Simulation summary

Q: What does r2SCAN meta-GGA give for NbNiPt (space group No. 59) (2/2 superlattice)?
A: The average nearest-neighbor distance around Ni (CN = 12) is 2.715 Å.

Q: What does r2SCAN meta-GGA give for Ca3Zn2Ga9 (space group Immm)?
A: The PDOS(E_F) of calcium 3d orbitals per eV per atom of Ca is 0.33, the PDOS(E_F) of zinc 3d orbitals per eV per atom of Zn is 0.012, the PDOS(E_F) of gallium 4s orbitals per eV per atom of Ga is 0.071 and the PDOS(E_F) of gallium 4p orbitals per eV per atom of Ga is 0.24.

Q: What does r2SCAN meta-GGA give for the (211) surface of Sc5Hf5Ge6 (space group No. 38)?
A: The specific surface energy is 1.5 J/m2.

Task: estimate the rVV10 result for Pt2Si2S3O3 (space group No. 8).
Answer: cell volume per atom 17 A^3/atom

Q: What does r2SCAN with HSE06 band edges give for Zn vacancy in ZnAs2 (space group P43212) (remark: further charges may be stable)?
A: The (-/0) charge transition level above the VBM is 0.22 eV, the (-/0) charge transition level below the CBM is 1.51 eV, the (2-/-) charge transition level above the VBM is 0.49 eV and the (2-/-) charge transition level below the CBM is 1.25 eV.

Task: estimate the HSE06 hybrid DFT result for NaLiMnO3 (space group No. 12).
Answer: computed bandgap 3.7 eV

Q: What does PBEsol + spin-orbit coupling give for A15 Nb3Sb?
A: The ħω_p is 2.3 eV, the ⟨v_F²⟩^(1/2) is 0.34 ×10⁶ m/s, the ħω_ln is 20 meV, the Allen–Dynes root-mean-square phonon frequency ω_2 is 22 meV, the electron-phonon coupling constant λ times mean square phonon energy is 140 meV² and the median phonon energy weighted by α²F(ω)/ω is 21 meV.

Q: What does r2SCAN meta-GGA give for Sc5Zn2Bi (space group I4/mcm) (remark: metallic, and in good metals electrons carry most of the heat)?
A: The bulk/shear modulus ratio is 1.68, the v_l is 4.91 km/s, the transverse wave speed c_T is 2.83 km/s, the average sound velocity is 3.14 km/s, the θ_D is 335 K and the minimal lattice thermal conductivity (k_min) is 0.76 W m-1 K-1.

Q: What does r2SCAN meta-GGA give for La2Pd4CuSn3 (space group No. 115)?
A: The real part of the relative permittivity at 633 nm is -1.1 and the imaginary part of the relative permittivity at 633 nm is 13.

Q: What does r2SCAN with HSE06 band edges give for the H interstitial (H_i) in beta-NaFeO2-type ZnGeN2 (under the most favorable growth conditions for the defect)?
A: The formation energy for E_F in the middle of the band gap is 1.23 eV.

Task: estimate the PBEsol+DMFT at 600 K with a fixed double counting, paramagnetic result for V5Mn4C2 (space group No. 139) (double counting: fixed, bands: pbesol, kelvin: 600).
Answer: DMFT bandgap E_g in the PM phase 0.0 eV, m*/m_band (DMFT) 1.52, electronic specific heat coefficient γ per formula unit from dynamical mean-field theory 36.7 mJ/(mol K²), DMFT long-time local moment along one axis in the paramagnetic state, maximum over sites 0.63 Bohr magnetons and maximum root-mean-square z component of the instantaneous local moment in DMFT 2.10 Bohr magnetons

Task: estimate the HSE06 + spin-orbit coupling result for conduction electrons in ZnNi(CN)4 (space group No. 132).
Answer: thermopower S with 1e+18 carriers/cm³ at 900 K -788 μV/K, thermopower S with 1e+19 carriers/cm³ at 900 K -589 μV/K, thermopower S with 1e+20 carriers/cm³ at 900 K -391 μV/K and thermopower S with 1e+21 carriers/cm³ at 900 K -195 μV/K